* Zr2Co12P7(20-21) (P-6, No. 174): r2SCAN γ_surf 2.09 J m⁻²
* hafnium(IV) chloride (HfCl4) (P2/c, No. 13), -2% (001) biaxial strain: LDA (remark: doubtful) directionally averaged hole effective mass (harmonic mean) 1.641 m₀
* TiPd3Al2 (P4/mmm, No. 123): r2SCAN abs(CQ) for Al 0.462 MHz, highest nuclear quadrupole resonance frequency of aluminum 0.139 MHz
* Li2GeO3 (Cmc21), at 600 K: r2SCAN lattice contribution to the thermal conductivity parallel to a 4.5 W m⁻¹ K⁻¹, lattice contribution to the b-axis thermal conductivity 5.5 W m⁻¹ K⁻¹, lattice thermal conductivity κl in the c direction 7.8 W m⁻¹ K⁻¹
* Pt9SnSb2 (P2/m): r2SCAN electronic density of states N(EF) with SO coupling 0.48 per eV per atom
* Zn4SeTe3 (R3m, No. 160): HISS theoretical energy band gap 1.95 eV
* bilayer with Bi2Se3 on top of WSe2: HSE06 with r2SCAN's spin-orbit shift (remark: unreliable, as it has next to no gap) theoretical band gap of WSe2 1.72 eV
* Er2RhSi3 (P6_3/mmc, No. 194): r2SCAN real part of the dielectric function at 633 nm 4.3, Im(ε) at 633 nm 24
* TmRhGe (Pnma, No. 62): r2SCAN volume per atom 18.0 Å³ per atom
* ThO2(111) (fluorite structure)/Ta(110) interface: r2SCAN+rVV10 (remark: this method failed a lab check: a work of adhesion's change between two substrates) ideal work of separation (W_sep) 1.57 J m⁻², adhesion work (no more than twice the surface energy of the metal) 1.57 J m⁻², Young–Dupré contact angle 117 degrees
* CaCrOTe2 (C2/m, No. 12): r2SCAN average Bader volume of Ca 13.1 Å³, average Bader volume of Cr 11.4 Å³, average Bader volume of O 14.3 Å³, average Bader volume of Te 34.9 Å³
* CsPdCl3 (Ibam): r2SCAN+rVV10 formation energy relative to the convex hull 48 meV atom⁻¹, atomization energy per atom 3.22 eV per atom, mass density 3.86 g cm⁻³
* C26H34N4O6S2 (P-1): r2SCAN+rVV10 conduction-band density-of-states effective mass 9.8 m₀, effective density of states for electrons at T = 300 K 7.6e+20 cm^-3, energy separation between the two lowest conduction bands 0.00 eV, effective mass (holes) 7.0 m₀, valence band DOS mass 8.3 m₀, valence-band effective DOS at 300 K 6e+20 cm^-3
* Rb7NbAs4 (Pmn2_1, No. 31): r2SCAN+rVV10 formation energy relative to the convex hull 0.0 meV atom⁻¹, atomization energy per atom 2.67 eV per atom, mass density 3.87 g cm⁻³
* Ac2O2(CO3) (Cmcm, No. 63): r2SCAN closest C–O contact distance 1.28 Å, closest Ac–O contact distance 2.51 Å
* Hf3Co2Cu (Cmmm, No. 65): r2SCAN saturation magnetization 0.15 T, Fermi-level spin polarization 19 %
* PbSe3 (P21/m): r2SCAN+rVV10 and r2SCAN average high-frequency dielectric constant ε∞ 16.71
* calcium difluoride (CaF2) (Pnma, No. 62), Vac_Ca center: r2SCAN with HSE06 band edges ε(2-/-) − Ev 3.10 eV, Ec − ε(2-/-) 6.92 eV
* RbTlAu2Se2 (Amm2, No. 38): HSE06 theoretical energy band gap 1.70 eV
* RbScO2 (P4/nmm, No. 129): r2SCAN lowest q = 0 optical phonon frequency ν_opt (minus sign if imaginary) 74.89 cm⁻¹, mean κ_lat (T = 300 K) 5.620 W m⁻¹ K⁻¹, κL (⊥ c, 300 K) 6.785 W m⁻¹ K⁻¹, c-axis phonon thermal conductivity κph at T = 300 K 3.289 W m⁻¹ K⁻¹, directionally averaged lattice thermal conductivity at 300 K without isotope scattering 5.646 W m⁻¹ K⁻¹
* Sc2MoGa3 (R-3m, No. 166): optB86b-vdW density of states N(E) averaged over approximately EF ± 0.4 eV 0.701 states/eV per atom
* C8H7ClO2S (P2_1/c, No. 14): r2SCAN+rVV10 shifted to the HSE06 gap refractive index along the b axis at 589 nm 1.84, n(589 nm) at 5° from c 1.85, n (λ = 589 nm, E nearly ⊥ bc) 1.90
* CaAg3Zn (I4mm, No. 107): r2SCAN volume per atom 20.8 Å³ per atom
* K5TbCu8F32 (P422, No. 89): DD-r2SCANH (remark: 4f levels left out) theoretical energy band gap 7.43 eV
* Ti3W (Cmcm, No. 63): PBEsol with spin–orbit coupling phonon energy at 50% accumulation of the 77 K electrical resistivity 11 meV
* AgBi2SbS5 (Cmc2_1, No. 36): r2SCAN+rVV10 EFG Vzz (Ag) -10.7 ×10²¹ V/m², EFG asymmetry parameter η at the Ag site 0.74, EFG Vzz (Sb) -16.4 ×10²¹ V/m², EFG asymmetry parameter η at the Sb site 0.16, abs(CQ) for Sb 215 MHz, highest nuclear quadrupole resonance frequency of antimony 64.2 MHz
* NaCaSiO3(OH) (P2_1, No. 4), free holes: r2SCAN with spin–orbit coupling (remark: The holes are so heavy that they may hop rather than move in bands, which the calculation assumes) thermoelectric power at 600 K and a carrier density of 1e+18 cm⁻³ 822 uV/K, thermoelectric power at 600 K and a carrier density of 1e+19 cm⁻³ 623 uV/K, thermoelectric power at 600 K and a carrier density of 1e+20 cm⁻³ 425 uV/K, thermoelectric power at 600 K and a carrier density of 1e+21 cm⁻³ 227 uV/K
* zinc tungsten oxide (ZnWO4) (P2_1/c, No. 14), electrons in the conduction band: r2SCAN with spin–orbit coupling (remark: The undoped crystal's own electrons and holes change the coefficient by 10 μV/K or more up to 10¹⁸ per cm³ at 900 K, and the second set's often at heavier doping and lower temperature too. Those values hang on the gap, and on giving electrons and holes the same relaxation time. r2SCAN usually makes a gap too narrow. HSE06 gives these bands a gap of 2.03 eV) highest power factor normalised by the relaxation time at 300 K 8.7 ×10¹⁰ W/(m K² s), highest power factor normalised by the relaxation time at 600 K 21 ×10¹⁰ W/(m K² s), highest power factor normalised by the relaxation time at 900 K 31 ×10¹⁰ W/(m K² s)
* LaYV2O8 (I-4m2), at 300 K: r2SCAN wavenumber below which modes carry 50% of the heat in a polycrystal with 100 nm grains 71 cm⁻¹, wavenumber below which modes carry 90% of the heat in a polycrystal with 100 nm grains 190 cm⁻¹
* Mn5Ga2Ge (I-4m2, No. 119), -2% (001) biaxial strain: HSE06 (remark: not the ground state) total magnetic moment per atom 0.00 μB per atom
* Ta3Nb4Sn (P4/mmm, No. 123): r2SCAN per-atom electron population of the occupied Ta(5d) states 4.0, centre of gravity of the occupied Ta 5d states with respect to the Fermi energy -1.69 eV, per-atom electron population of the occupied Nb(4d) states 4.3, centre of gravity of the occupied Nb 4d states with respect to the Fermi energy -1.83 eV, per-atom electron population of the occupied Sn(5s) states 1.2, centre of gravity of the occupied Sn 5s states with respect to the Fermi energy -8.42 eV
* Ca3MgO4 (Cmmm, No. 65), N_O center, site multiplicity 4, Wyckoff letter h, frac. coords 0.26 0 0.5: r2SCAN with HSE06 band edges (remark: further charges may be stable) 0–0 transition energy for electron capture starting from charge state 0 3.16 eV